cubic AgMn4S8 [F-43m, No. 216] was studied in r2SCAN meta-GGA, where its average QTAIM atomic volume of Ag equals 20.3 Å3, its average QTAIM atomic volume of Mn equals 9.5 Å3 and its average QTAIM atomic volume of S equals 23.7 Å3. monoclinic Sc2Al3Si2 [C2/m, No. 12] was studied in r2SCAN meta-GGA, where its average QTAIM atomic volume of Sc equals 11.5 Å3, its average QTAIM atomic volume of Al equals 14.9 Å3 and its average QTAIM atomic volume of Si equals 25.4 Å3. Within r2SCAN meta-GGA, tetragonal RbPb2Ta3O10 [P4/mmm, No. 123] is found to have an average QTAIM atomic volume of Rb of 28.5 Å3, an average QTAIM atomic volume of Pb of 18.9 Å3, an average QTAIM atomic volume of Ta of 9.3 Å3 and an average QTAIM atomic volume of O of 14.4 Å3. Within r²SCAN+rVV10, C16H14N4O3S [P-1] is found to have an average QTAIM atomic volume of C of 10.0 Å3, an average QTAIM atomic volume of H of 5.8 Å3, an average QTAIM atomic volume of O of 14.8 Å3, an average QTAIM atomic volume of N of 13.1 Å3 and an average QTAIM atomic volume of S of 26.0 Å3. tetragonal PdCu3Al4 [P4/mmm, No. 123] was studied in r2SCAN meta-GGA, where its average QTAIM atomic volume of Pd equals 21.9 Å3, its average QTAIM atomic volume of Cu equals 17.8 Å3 and its average QTAIM atomic volume of Al equals 7.6 Å3. Within r2SCAN meta-GGA, Zn3Sb4O6F6 [I-43m] is found to have an average QTAIM atomic volume of Zn of 8.3 Å3, an average QTAIM atomic volume of Sb of 20.2 Å3, an average QTAIM atomic volume of O of 13.9 Å3 and an average QTAIM atomic volume of F of 13.8 Å3. Na5Li3Ti5O14 [P1] was studied in r2SCAN meta-GGA, where its average QTAIM atomic volume of Na equals 7.6 Å3, its average QTAIM atomic volume of Li equals 3.2 Å3, its average QTAIM atomic volume of Ti equals 6.9 Å3 and its average QTAIM atomic volume of O equals 14.6 Å3. Within r2SCAN meta-GGA, rhombohedral Y4Rh2Pd [R-3m, No. 166] is found to have an average QTAIM atomic volume of Y of 16.9 Å3, an average QTAIM atomic volume of Rh of 33.9 Å3 and an average QTAIM atomic volume of Pd of 25.1 Å3.